DFT results

Within r²SCAN + spin-orbit coupling, electrons in the conduction band of cubic HfO7V2 [Pa-3] is found to have a maximum power factor divided by relaxation time at room temperature of 12 ×10¹⁰ W/(m K² s), a maximum power factor divided by relaxation time at 600 K of 27 ×10¹⁰ W/(m K² s) and a maximum power factor divided by relaxation time at 900 K of 37 ×10¹⁰ W/(m K² s).

Electrons in the conduction band of orthorhombic AlMoO7V [Pnma] was studied in r²SCAN + spin-orbit coupling, where its maximum power factor divided by relaxation time at room temperature equals 9.3 ×10¹⁰ W/(m K² s), its maximum power factor divided by relaxation time at 600 K equals 11 ×10¹⁰ W/(m K² s) and its maximum power factor divided by relaxation time at 900 K equals 10 ×10¹⁰ W/(m K² s).

Within r²SCAN + spin-orbit coupling, positive charge carriers (holes) in tetragonal AcBrO [P4/nmm] is found to have a maximum power factor divided by relaxation time at room temperature of 10 ×10¹⁰ W/(m K² s), a maximum power factor divided by relaxation time at 600 K of 25 ×10¹⁰ W/(m K² s) and a maximum power factor divided by relaxation time at 900 K of 37 ×10¹⁰ W/(m K² s).

Positive charge carriers (holes) in rhombohedral KPt2Se3 [R-3m] was studied in HSE06 + spin-orbit coupling, where its maximum power factor divided by relaxation time at room temperature equals 12 ×10¹⁰ W/(m K² s), its maximum power factor divided by relaxation time at 600 K equals 24 ×10¹⁰ W/(m K² s) and its maximum power factor divided by relaxation time at 900 K equals 31 ×10¹⁰ W/(m K² s).

Within HSE06 + spin-orbit coupling, holes in rock-salt RbF [Fm-3m] is found to have a maximum power factor divided by relaxation time at room temperature of 68 ×10¹⁰ W/(m K² s), a maximum power factor divided by relaxation time at 600 K of 92 ×10¹⁰ W/(m K² s) and a maximum power factor divided by relaxation time at 900 K of 93 ×10¹⁰ W/(m K² s).

Within r²SCAN+U + spin-orbit coupling, positive charge carriers (holes) in hexagonal CaNiO3 [P63mc] is found to have a maximum power factor divided by relaxation time at room temperature of 6.1 ×10¹⁰ W/(m K² s), a maximum power factor divided by relaxation time at 600 K of 14 ×10¹⁰ W/(m K² s) and a maximum power factor divided by relaxation time at 900 K of 22 ×10¹⁰ W/(m K² s).

Within HSE06 + spin-orbit coupling, electrons in the conduction band of tetragonal Li4O5U [I4/m] (remark: The electrons are so heavy that they may hop rather than move in bands, which the calculation assumes) is found to have a maximum power factor divided by relaxation time at room temperature of 8.0 ×10¹⁰ W/(m K² s), a maximum power factor divided by relaxation time at 600 K of 6.6 ×10¹⁰ W/(m K² s) and a maximum power factor divided by relaxation time at 900 K of 7.4 ×10¹⁰ W/(m K² s).

Holes in Rb2Te5 [C2/m] was studied in HSE06 + spin-orbit coupling, where its peak τ-scaled power factor σS²/τ at room temperature under the constraint abs(S) ≥ 100 μV K⁻¹ equals 3.0 ×10¹⁰ W/(m K² s).

Positive charge carriers (holes) in tetragonal BiIn2Te4 [P4/nnc] was studied in r²SCAN + spin-orbit coupling (remark: The undoped crystal's own electrons and holes change the coefficient by 10 μV/K or more up to 10¹⁸ per cm³ at 900 K, and the second set's often at heavier doping and lower temperature too. Those values hang on the gap, and on giving electrons and holes the same relaxation time. r2SCAN usually makes a gap too narrow. HSE06 gives these bands a gap of 1.17 eV), where its maximum power factor divided by relaxation time at room temperature equals 6.9 ×10¹⁰ W/(m K² s), its maximum power factor divided by relaxation time at 600 K equals 13 ×10¹⁰ W/(m K² s) and its maximum power factor divided by relaxation time at 900 K equals 16 ×10¹⁰ W/(m K² s).

Holes in Cu3NbSe2S2 [Cmm2] was studied in r²SCAN + spin-orbit coupling, where its maximum power factor divided by relaxation time at room temperature equals 13 ×10¹⁰ W/(m K² s), its maximum power factor divided by relaxation time at 600 K equals 36 ×10¹⁰ W/(m K² s) and its maximum power factor divided by relaxation time at 900 K equals 52 ×10¹⁰ W/(m K² s).

Electrons in the conduction band of zircon-type HoO4P was studied in r²SCAN + spin-orbit coupling, where its maximum power factor divided by relaxation time at room temperature equals 22 ×10¹⁰ W/(m K² s), its maximum power factor divided by relaxation time at 600 K equals 48 ×10¹⁰ W/(m K² s) and its maximum power factor divided by relaxation time at 900 K equals 67 ×10¹⁰ W/(m K² s).

Within r²SCAN + spin-orbit coupling, positive charge carriers (holes) in tetragonal BaCuFTe [P4/nmm] (remark: The undoped crystal's own electrons and holes change the coefficient by 10 μV/K or more up to 10¹⁸ per cm³ at 900 K, and the second set's often at heavier doping and lower temperature too. Those values hang on the gap, and on giving electrons and holes the same relaxation time. r2SCAN usually makes a gap too narrow. HSE06 gives these bands a gap of 1.72 eV) is found to have a peak τ-scaled power factor σS²/τ at 600 K under the constraint abs(S) ≥ 100 μV K⁻¹ of 12 ×10¹⁰ W/(m K² s).

Positive charge carriers (holes) in trigonal CaO8Zn7 [P3m1] was studied in r²SCAN + spin-orbit coupling, where its maximum power factor divided by relaxation time at room temperature equals 16 ×10¹⁰ W/(m K² s), its maximum power factor divided by relaxation time at 600 K equals 34 ×10¹⁰ W/(m K² s) and its maximum power factor divided by relaxation time at 900 K equals 41 ×10¹⁰ W/(m K² s).

Positive charge carriers (holes) in rhombohedral Bi2GeSe4 [R-3m] was studied in HSE06 + spin-orbit coupling, where its peak τ-scaled power factor σS²/τ at room temperature under the constraint abs(S) ≥ 100 μV K⁻¹ equals 23 ×10¹⁰ W/(m K² s).

Electrons in the conduction band of Gd2S3-type O3Y2 [Pnma] was studied in HSE06 + spin-orbit coupling, where its maximum power factor divided by relaxation time at room temperature equals 3.4 ×10¹⁰ W/(m K² s), its maximum power factor divided by relaxation time at 600 K equals 9.5 ×10¹⁰ W/(m K² s) and its maximum power factor divided by relaxation time at 900 K equals 16 ×10¹⁰ W/(m K² s).

Electrons in the conduction band of trigonal Ba3MgNb2O9 [P-3m1] was studied in HSE06 + spin-orbit coupling, where its peak τ-scaled power factor σS²/τ at room temperature under the constraint abs(S) ≥ 100 μV K⁻¹ equals 22 ×10¹⁰ W/(m K² s).

Within HSE06 + spin-orbit coupling, electrons in the conduction band of orthorhombic AlNOZn [Pca21] is found to have a maximum power factor divided by relaxation time at room temperature of 2.2 ×10¹⁰ W/(m K² s), a maximum power factor divided by relaxation time at 600 K of 6.2 ×10¹⁰ W/(m K² s) and a maximum power factor divided by relaxation time at 900 K of 11 ×10¹⁰ W/(m K² s).

Within r²SCAN + spin-orbit coupling, positive charge carriers (holes) in monoclinic InKP2S7 [C2] is found to have a maximum power factor divided by relaxation time at room temperature of 11 ×10¹⁰ W/(m K² s), a maximum power factor divided by relaxation time at 600 K of 16 ×10¹⁰ W/(m K² s) and a maximum power factor divided by relaxation time at 900 K of 17 ×10¹⁰ W/(m K² s).

Within HSE06 + spin-orbit coupling, holes in pyrite-type SiAs2 [Pa-3] is found to have a maximum power factor divided by relaxation time at room temperature of 0.76 ×10¹⁰ W/(m K² s), a maximum power factor divided by relaxation time at 600 K of 2.2 ×10¹⁰ W/(m K² s) and a maximum power factor divided by relaxation time at 900 K of 3.2 ×10¹⁰ W/(m K² s).

Positive charge carriers (holes) in monoclinic ordered AgInTe0.5S1.5 [C2] was studied in r²SCAN + spin-orbit coupling (remark: The undoped crystal's own electrons and holes change the coefficient by 10 μV/K or more up to 10¹⁹ per cm³ at 900 K, and the second set's often at heavier doping and lower temperature too. Those values hang on the gap, and on giving electrons and holes the same relaxation time. r2SCAN usually makes a gap too narrow. HSE06 gives these bands a gap of 1.29 eV), where its maximum power factor divided by relaxation time at room temperature equals 11 ×10¹⁰ W/(m K² s), its maximum power factor divided by relaxation time at 600 K equals 25 ×10¹⁰ W/(m K² s) and its maximum power factor divided by relaxation time at 900 K equals 34 ×10¹⁰ W/(m K² s).

Within HSE06 + spin-orbit coupling, electrons in the conduction band of triclinic F10HPPb2 [P-1] is found to have a maximum power factor divided by relaxation time at room temperature of 12 ×10¹⁰ W/(m K² s), a maximum power factor divided by relaxation time at 600 K of 17 ×10¹⁰ W/(m K² s) and a maximum power factor divided by relaxation time at 900 K of 20 ×10¹⁰ W/(m K² s).

Electrons in the conduction band of γ′-GaSe [R-3m] was studied in r²SCAN + spin-orbit coupling, where its peak τ-scaled power factor σS²/τ at room temperature under the constraint abs(S) ≥ 100 μV K⁻¹ equals 8.1 ×10¹⁰ W/(m K² s) and its peak τ-scaled power factor σS²/τ at 600 K under the constraint abs(S) ≥ 100 μV K⁻¹ equals 36 ×10¹⁰ W/(m K² s).

Within r²SCAN + spin-orbit coupling, positive charge carriers (holes) in tetragonal ordered Hg0.5Zn0.5Te [P-4m2] (remark: The undoped crystal's own electrons and holes change the coefficient by 10 μV/K or more up to 10¹⁸ per cm³ at 600 K and up to 10¹⁹ at 900 K, and the second set's often at heavier doping and lower temperature too. Those values, of which some even have their sign reversed, hang on the gap, and on giving electrons and holes the same relaxation time. r2SCAN usually makes a gap too narrow. HSE06 gives these bands a gap of 0.67 eV) is found to have a maximum power factor divided by relaxation time at room temperature of 4.8 ×10¹⁰ W/(m K² s), a maximum power factor divided by relaxation time at 600 K of 15 ×10¹⁰ W/(m K² s) and a maximum power factor divided by relaxation time at 900 K of 28 ×10¹⁰ W/(m K² s).

Positive charge carriers (holes) in orthorhombic Ca3LaNP2 [Immm] was studied in r²SCAN + spin-orbit coupling (remark: The undoped crystal's own electrons and holes change the coefficient by 10 μV/K or more up to 10¹⁸ per cm³ at 900 K, and the second set's often at heavier doping and lower temperature too. Those values hang on the gap, and on giving electrons and holes the same relaxation time. r2SCAN usually makes a gap too narrow. HSE06 gives these bands a gap of 1.41 eV), where its maximum power factor divided by relaxation time at room temperature equals 15 ×10¹⁰ W/(m K² s), its maximum power factor divided by relaxation time at 600 K equals 39 ×10¹⁰ W/(m K² s) and its maximum power factor divided by relaxation time at 900 K equals 58 ×10¹⁰ W/(m K² s).